First-principles data

With DFT-r2SCAN, we obtain for OsRhS3 (R32) a cell volume (hexagonal axes, Z = 6) of 490.2 Å³.
Calculations on Hg4Se3Te (R3m) with DFT-r2SCAN yield a cell volume (hexagonal axes) of 744.0 Å³ and a number of formula units Z of 3.
With DFT-PBEsol, we obtain for Y2In3Sc3N8 (Pm) a cell volume of 200.4 Å³ and a number of formula units Z of 1.
With DFT-r2SCAN, we obtain for RhIrMo2 (Pmm2) a cell volume of 58.43 Å³ and a number of formula units Z of 1.
With DFT-PBEsol, we obtain for HfSi5C4Ge2 (P3m1) a cell volume of 166.6 Å³, a number of atoms in the cell of 12 and a volume per atom of 13.88 Å³.
Calculations on Ga5O7(OH) (P63mc) with DFT-r2SCAN yield a cell volume of 266.3 Å³ and a number of formula units Z of 2.
With EAM (force field), we obtain for B2 PdCu a cell volume of 27.31 Å³ and a number of formula units Z of 1.
With r2SCAN+U+rVV10, we obtain for MoCsCl3 (Cmcm) a cell volume of 590.2 Å³, a number of formula units Z of 4 and a volume per atom of 29.51 Å³.
Calculations on Ga4SbAs3 (P-43m) with DFT-PBE yield a cell volume of 201.9 Å³, a number of formula units Z of 1 and a volume per atom of 25.24 Å³.
Calculations on LiSe2O2Cl (Imm2) with PBE+D3(BJ) yield a cell volume of 261.0 Å³ and a number of formula units Z of 2.
Calculations on AlScO3 perovskite (Pnma) with HSE06+D3 yield a cell volume of 180.4 Å³ and a number of atoms in the cell of 20.
Calculations on Pb2HfTiO6 (P4mm) with MACE-MPA-0 (machine-learned potential) yield a cell volume of 138.2 Å³, a number of formula units Z of 1 and a volume per atom of 13.82 Å³.
Calculations on V2CdO4 (I4_1/a) with DFT-HSE06 yield a cell volume (28 atoms) of 328.2 Å³.
Calculations on Li2PbGeO4 (I-42m) with DFT-r2SCAN yield a cell volume of 193.3 Å³, a number of atoms in the cell of 16 and a volume per atom of 12.08 Å³.
With DFT-r2SCAN, we obtain for AuMgY (P-62m) a cell volume of 203.8 Å³ and a number of atoms in the cell of 9.
Calculations on ordered Mg0.5Zn0.5O (P4/mmm) with DFT-PBEsol yield a cell volume (4 atoms) of 38.18 Å³ and a volume per atom of 9.545 Å³.
Calculations on Zn7BeSi4O16 (P2) with DFT-r2SCAN yield a cell volume (28 atoms) of 304.1 Å³.
With r2SCAN+U, we obtain for Tc2CrNaO6 (Cm) a cell volume (Z = 2) of 262.4 Å³.
Calculations on ZnHgCdSe3 (Imm2) with DFT-PBEsol yield a cell volume of 316.9 Å³ and a number of formula units Z of 2.
With DFT-r2SCAN, we obtain for β-tin-type InSb (I-4m2) a cell volume (4 atoms) of 110.3 Å³.
Calculations on Ti2Ba3S6 (I4/mmm) with PET-OMat-S (machine-learned potential) yield a cell volume of 578.9 Å³ and a number of formula units Z of 2.
Calculations on Pb2SeS3 (Pm) with DFT-r2SCAN yield a cell volume of 170.4 Å³ and a number of formula units Z of 1.
Calculations on ordered SrHf0.5Zr0.5O3 (C2/m) with DFT-r2SCAN yield a cell volume (20 atoms) of 275.6 Å³.
With DFT-r2SCAN, we obtain for AlCu3 (C2/m) a cell volume (Z = 2) of 96.49 Å³.